## KScO2 [R-3m], K_Sc center
r2SCAN with HSE06 band edges results
remark: further charges may be stable
zero-phonon energy for electron capture at a centre of charge -1: 3.66 eV
Franck–Condon relaxation energy on electron trapping by the -1 charge state: 1.10 eV
average phonon energy ⟨ħω⟩ for electron trapping at a defect of charge -1: 51 meV
Huang–Rhys factor S (lower bound, electron capture, q = -1): 21.7
classical energy barrier to non-radiative electron capture by the defect in charge state -1: 1.48 eV
PL peak position for radiative electron capture by the -1 charge state: 2.56 eV

## Sr6TiO8 [Fm-3m], Li_Sr center
r2SCAN with HSE06 band edges results
zero-phonon energy for electron capture at a centre of charge 0: 3.64 eV
Franck–Condon relaxation energy on electron trapping by the 0 charge state: 1.21 eV
average phonon energy ⟨ħω⟩ for electron trapping at a defect of charge 0: 49 meV
Huang–Rhys factor S (lower bound, electron capture, q = 0): 24.5
classical energy barrier to non-radiative electron capture by the defect in charge state 0: 1.22 eV
PL peak position for radiative electron capture by the 0 charge state: 2.43 eV

## Ba2OSe [Pmn21], N_O center
r2SCAN+rVV10 with HSE06 band edges results
remark: further charges may be stable
zero-phonon energy for electron capture at a centre of charge 0: 1.56 eV
Franck–Condon relaxation energy on electron trapping by the 0 charge state: 0.63 eV
average phonon energy ⟨ħω⟩ for electron trapping at a defect of charge 0: 25 meV
Huang–Rhys factor S (lower bound, electron capture, q = 0): 25.3
classical energy barrier to non-radiative electron capture by the defect in charge state 0: 0.35 eV
PL peak position for radiative electron capture by the 0 charge state: 0.93 eV

## ZnGaON [Pca21], C_N center
r2SCAN with HSE06 band edges results
ZPL (h⁺ capture at q = -1): 1.43 eV
relaxation energy E_rel (hole capture, initial charge -1): 0.48 eV
mean energy of the phonons coupled to hole capture by a centre of charge -1: 48 meV
lower limit on the Huang–Rhys factor for hole capture by a center of charge -1: 9.9
classical hole capture barrier (q = -1): 0.47 eV
photoluminescence peak energy for radiative recombination of a valence-band hole with the defect in charge state -1: 0.95 eV

## Rb3Ac2BiS6 [C2/m], H_i center
r2SCAN+rVV10 with HSE06 band edges results
zero-phonon energy for electron capture at a centre of charge 0: 2.04 eV
Franck–Condon relaxation energy on electron trapping by the 0 charge state: 1.78 eV

## fergusonite YNbO4 [C2/c], interstitial Y
r2SCAN with HSE06 band edges results
remark: further charges may be stable
ZPL (h⁺ capture at q = +2): 3.39 eV
relaxation energy E_rel (hole capture, initial charge +2): 0.50 eV
mean energy of the phonons coupled to hole capture by a centre of charge +2: 66 meV
lower limit on the Huang–Rhys factor for hole capture by a center of charge +2: 7.5
classical hole capture barrier (q = +2): 4.24 eV
photoluminescence peak energy for radiative recombination of a valence-band hole with the defect in charge state +2: 2.90 eV

## OsSbSe [P21/c], F_Se center
r2SCAN with HSE06 band edges results
zero-phonon energy for electron capture at a centre of charge 0: 0.90 eV
Franck–Condon relaxation energy on electron trapping by the 0 charge state: 0.24 eV
average phonon energy ⟨ħω⟩ for electron trapping at a defect of charge 0: 22 meV
PL peak position for radiative electron capture by the 0 charge state: 0.66 eV

## ordered Hg0.75Cd0.25S [Pmn21], S_Hg center, site 4b at 0.25 0.33 0.5
r2SCAN+rVV10 with HSE06 band edges results
remark: further charges may be stable
ZPL (h⁺ capture at q = 0): 0.56 eV
relaxation energy E_rel (hole capture, initial charge 0): 0.40 eV
mean energy of the phonons coupled to hole capture by a centre of charge 0: 17 meV
classical hole capture barrier (q = 0): 0.02 eV

## CaSn(BO3)2 [R-3], Be_B center
r2SCAN with HSE06 band edges results
zero-phonon energy for electron capture at a centre of charge 0: 3.93 eV
Franck–Condon relaxation energy on electron trapping by the 0 charge state: 1.25 eV
average phonon energy ⟨ħω⟩ for electron trapping at a defect of charge 0: 72 meV
Huang–Rhys factor S (lower bound, electron capture, q = 0): 17.4
classical energy barrier to non-radiative electron capture by the defect in charge state 0: 1.43 eV
PL peak position for radiative electron capture by the 0 charge state: 2.68 eV

## CuZn2AlS4 [I-42m], Cu_Zn center
r2SCAN with HSE06 band edges results
remark: further charges may be stable
zero-phonon energy for electron capture at a centre of charge 0: 1.99 eV
Franck–Condon relaxation energy on electron trapping by the 0 charge state: 0.13 eV
PL peak position for radiative electron capture by the 0 charge state: 1.86 eV
luminescence band width at 300 K for capture of an electron by the defect with charge 0: 0.19 eV

## MgAl2O4 spinel [Fd-3m], Mg on Al's site
r2SCAN with HSE06 band edges results
remark: further charges may be stable
zero-phonon energy for electron capture at a centre of charge 0: 5.51 eV
Franck–Condon relaxation energy on electron trapping by the 0 charge state: 1.36 eV
average phonon energy ⟨ħω⟩ for electron trapping at a defect of charge 0: 73 meV
Huang–Rhys factor S (lower bound, electron capture, q = 0): 18.6
classical energy barrier to non-radiative electron capture by the defect in charge state 0: 3.15 eV
PL peak position for radiative electron capture by the 0 charge state: 4.15 eV

## CuAsO4 [C2/m], H_i center
r2SCAN+rVV10 with HSE06 band edges results
ZPL (h⁺ capture at q = 0): 1.50 eV
relaxation energy E_rel (hole capture, initial charge 0): 0.46 eV
photoluminescence peak energy for radiative recombination of a valence-band hole with the defect in charge state 0: 1.04 eV
PL FWHM (300 K, hole capture, initial charge 0): 0.41 eV

## delafossite YCuO2 [R-3m], Mg on Cu's site
r2SCAN with HSE06 band edges results
ZPL (h⁺ capture at q = 0): 2.56 eV
relaxation energy E_rel (hole capture, initial charge 0): 0.63 eV
mean energy of the phonons coupled to hole capture by a centre of charge 0: 57 meV
classical hole capture barrier (q = 0): 1.49 eV
photoluminescence peak energy for radiative recombination of a valence-band hole with the defect in charge state 0: 1.93 eV
PL FWHM (300 K, hole capture, initial charge 0): 0.50 eV

## Ca(OH)Cl [P63mc], Cl vacancy
r2SCAN with HSE06 band edges results
remark: further charges may be stable
ZPL (h⁺ capture at q = 0): 5.16 eV
relaxation energy E_rel (hole capture, initial charge 0): 1.18 eV
mean energy of the phonons coupled to hole capture by a centre of charge 0: 52 meV
lower limit on the Huang–Rhys factor for hole capture by a center of charge 0: 22.8
classical hole capture barrier (q = 0): 3.37 eV
photoluminescence peak energy for radiative recombination of a valence-band hole with the defect in charge state 0: 3.99 eV

## X1-Y2SiO5, Mg_Y center, site 4e at 0.03 0.13 0.23
r2SCAN with HSE06 band edges results
remark: further charges may be stable
zero-phonon energy for electron capture at a centre of charge 0: 5.28 eV
Franck–Condon relaxation energy on electron trapping by the 0 charge state: 1.58 eV
average phonon energy ⟨ħω⟩ for electron trapping at a defect of charge 0: 69 meV
Huang–Rhys factor S (lower bound, electron capture, q = 0): 23.0
classical energy barrier to non-radiative electron capture by the defect in charge state 0: 2.17 eV
PL peak position for radiative electron capture by the 0 charge state: 3.70 eV

## Cu2CdSiTeSe3 [Cm], In on Cd's site
r2SCAN with HSE06 band edges results
ZPL (h⁺ capture at q = 0): 1.16 eV
relaxation energy E_rel (hole capture, initial charge 0): 0.30 eV
mean energy of the phonons coupled to hole capture by a centre of charge 0: 23 meV
lower limit on the Huang–Rhys factor for hole capture by a center of charge 0: 12.7
classical hole capture barrier (q = 0): 0.63 eV
photoluminescence peak energy for radiative recombination of a valence-band hole with the defect in charge state 0: 0.87 eV

## La2GaN3 [C2/c], La_Ga center
r2SCAN with HSE06 band edges results
zero-phonon energy for electron capture at a centre of charge +1: 1.85 eV
Franck–Condon relaxation energy on electron trapping by the +1 charge state: 0.48 eV
average phonon energy ⟨ħω⟩ for electron trapping at a defect of charge +1: 48 meV
Huang–Rhys factor S (lower bound, electron capture, q = +1): 10.0
classical energy barrier to non-radiative electron capture by the defect in charge state +1: 0.98 eV
PL peak position for radiative electron capture by the +1 charge state: 1.37 eV

## alpha-Si3N4, Ti_Si center, site 6c at 0.08 0.51 0
r2SCAN with HSE06 band edges results
ZPL (h⁺ capture at q = -1): 4.17 eV
relaxation energy E_rel (hole capture, initial charge -1): 0.73 eV
mean energy of the phonons coupled to hole capture by a centre of charge -1: 106 meV
lower limit on the Huang–Rhys factor for hole capture by a center of charge -1: 6.9
classical hole capture barrier (q = -1): 4.05 eV
photoluminescence peak energy for radiative recombination of a valence-band hole with the defect in charge state -1: 3.44 eV

## GaAl2Sb3 [Cc], Sb_i center
r2SCAN+rVV10 with HSE06 band edges results
zero-phonon energy for electron capture at a centre of charge 0: 0.97 eV
Franck–Condon relaxation energy on electron trapping by the 0 charge state: 0.28 eV
PL peak position for radiative electron capture by the 0 charge state: 0.69 eV
luminescence band width at 300 K for capture of an electron by the defect with charge 0: 0.29 eV

## PtN2S2 [C2/m], C_N center
r2SCAN+rVV10 with HSE06 band edges results
ZPL (h⁺ capture at q = -1): 1.95 eV
relaxation energy E_rel (hole capture, initial charge -1): 0.27 eV
photoluminescence peak energy for radiative recombination of a valence-band hole with the defect in charge state -1: 1.68 eV
PL FWHM (300 K, hole capture, initial charge -1): 0.30 eV

## In2Te3 [I41md], Mg_In center
r2SCAN+rVV10 with HSE06 band edges results
remark: further charges may be stable
zero-phonon energy for electron capture at a centre of charge 0: 1.60 eV
Franck–Condon relaxation energy on electron trapping by the 0 charge state: 0.18 eV
average phonon energy ⟨ħω⟩ for electron trapping at a defect of charge 0: 23 meV
Huang–Rhys factor S (lower bound, electron capture, q = 0): 7.6
classical energy barrier to non-radiative electron capture by the defect in charge state 0: 2.85 eV
PL peak position for radiative electron capture by the 0 charge state: 1.43 eV

## Li2In2SiSe6 [Cc], In_Si center
r2SCAN+rVV10 with HSE06 band edges results
zero-phonon energy for electron capture at a centre of charge 0: 1.81 eV
Franck–Condon relaxation energy on electron trapping by the 0 charge state: 0.43 eV
average phonon energy ⟨ħω⟩ for electron trapping at a defect of charge 0: 21 meV
Huang–Rhys factor S (lower bound, electron capture, q = 0): 20.0
classical energy barrier to non-radiative electron capture by the defect in charge state 0: 1.11 eV
PL peak position for radiative electron capture by the 0 charge state: 1.38 eV

## RhAs2 [P21/c], V_As center, site 4e at 0.34 0.63 0.13
r2SCAN with HSE06 band edges results
ZPL (h⁺ capture at q = -1): 0.44 eV
relaxation energy E_rel (hole capture, initial charge -1): 0.05 eV
photoluminescence peak energy for radiative recombination of a valence-band hole with the defect in charge state -1: 0.39 eV
PL FWHM (300 K, hole capture, initial charge -1): 0.12 eV

## LaAg3P2S8 [C2/c], H_i center
r2SCAN with HSE06 band edges results
zero-phonon energy for electron capture at a centre of charge 0: 1.60 eV
Franck–Condon relaxation energy on electron trapping by the 0 charge state: 1.28 eV
average phonon energy ⟨ħω⟩ for electron trapping at a defect of charge 0: 19 meV
Huang–Rhys factor S (lower bound, electron capture, q = 0): 68.3
classical energy barrier to non-radiative electron capture by the defect in charge state 0: 0.02 eV